tetragonal Sr-Rh-Sn-Bi compound Sr2Rh4SnBi3 (P-4m2, #115)
functional: r2SCAN
electronic density of states N(EF) with SO coupling: 0.58 per eV per atom

trigonal Ba-Au compound Ba2Au (P-3m1, #164)
functional: r2SCAN+rVV10
bulk elastic modulus: 14 GPa

monoclinic Sr-Ni-Zn compound Sr2Ni2Zn (C2/c, #15)
functional: r2SCAN
strontium 4d density of states at the Fermi energy per eV per strontium atom: 0.39
nickel 3d density of states at the Fermi energy per eV per nickel atom: 0.37
zinc 3d density of states at the Fermi energy per eV per zinc atom: 0.011

Cu2TiSe2Te (Imm2), +3% biaxial strain in the (001) plane, other dimensions held
functional: HSE06
calculated minimum direct band gap: 1.572 eV
ΔE vs. the undeformed cell: 12.19 meV/atom
mean in-plane stress σ∥ (positive = tensile): 3.110 GPa